Computed values

C26H31NO3 in P1 was studied in r2SCAN+rVV10, where its elastic constant (C24) equals -2.4 GPa, its elastic constant (C25) equals -0.6 GPa, its elastic constant (C26) equals 0.8 GPa, its elastic constant (C34) equals 1.1 GPa, its elastic constant (C35) equals 0.4 GPa and its elastic constant (C36) equals 1.8 GPa. monoclinic UGeSe4 in #10 was studied in r2SCAN+rVV10, where its electron mass (along b) equals 1.5 m_e. orthorhombic Sc3Rh5 in #65 was studied in r2SCAN meta-GGA, where its shear modulus equals 61.4 GPa, its Young's modulus equals 164 GPa, its Poisson ratio equals 0.34, its density equals 8.61 g/cm³, its hydrostatic bulk modulus equals 169 GPa and its universal anisotropy index equals 0.68. Within r2SCAN meta-GGA, monoclinic TaIrSi in #11 is found to have a plasma frequency of 1.95 eV, a rms Fermi velocity of 2.60 ×10⁵ m/s, a resistivity times mean free path of 36.7 ×10⁻¹⁶ Ω m², a lowest plasma frequency of 1.38 eV, a highest plasma frequency of 2.69 eV and a resistivity times mean free path along best axis of 20.9 ×10⁻¹⁶ Ω m². Within r2SCAN with HSE06 band edges, a missing bismuth atom (v(Bi)) in rhombohedral Bi6SeO12 in #148 (in equilibrium with the competing phases the host would decompose into) is found to have a formation energy with Fermi level at valence band top (charge +2) of 0.87 eV, a formation energy with Fermi level at valence band top (charge +1) of 1.35 eV and a formation energy with Fermi level at valence band top (charge -3) of 6.41 eV. Within SevenNet-0 (machine-learned potential), Fe6GaMg in P4/mmm is found to have a formation energy of -0.02 eV/atom. RbTlAgF6 in C2 was studied in r2SCAN meta-GGA, where its Curie Weiss temperature equals 1.1 K. tetragonal TaNi5Zn4 in #123 was studied in r2SCAN meta-GGA, where its absorption of a small sphere in water (400 to 700 nm) equals 22 μm²/μm³ and its absorption of a small sphere in water (700 to 1350 nm) equals 4.9 μm²/μm³. Within r2SCAN meta-GGA, tetragonal Ba4CaZr5O15 in #123 is found to have a nearest neighbours (Zr–O) of 2.03 Å, a nearest neighbours (Ca–O) of 2.88 Å and a nearest neighbours (Ba–O) of 2.96 Å. Within LC-ωPBE, tetragonal TiS2 (titanium(IV) sulfide) in #141 is found to have a computed widest gap near the Fermi level of 4.790 eV and a computed gap between filled and empty levels of 4.790 eV. When TiS2 (C6 (CdI2 type), P-3m1) is measured, the optical gap is 0.7 eV (298 K, near-stoichiometric, slightly Ti-rich). Within r2SCAN+U, α-manganese pyrovanadate is found to have an energy above hull of 0.0 meV/atom and a density of 3.83 g/cm³. In experiments on Mn2V2O7 (thortveitite type, C2/m), the density is 3.79 g/cm³ (pycnometry). Within r2SCAN meta-GGA, the orthorhombic Fe3Pt(1 2 1) surface in #71 is found to have a work function of 4.22 eV. hexagonal Co6AgP4 in #187 was studied in r2SCAN meta-GGA, where its formation energy equals -0.38 eV/atom. cubic Rb3PSe4 in #217 was studied in DFT-LDA, where its formation energy equals -0.84 eV/atom. Within r2SCAN+rVV10, half-Heusler magnesium silver antimonide is found to have a highest phonon frequency of 241 cm-1, a mean phonon frequency of 131 cm-1, a Debye temperature of the mean phonon frequency of 251 K, a widest phonon gap of 24 cm-1, a zero point energy of 24.4 meV/atom and an isochoric specific heat at 298 K of 0.283 J/(g K). tetragonal Ba3Ir4Ge16 in #139 was studied in r2SCAN+rVV10, where its net magnetic moment equals 0.00 μB/atom.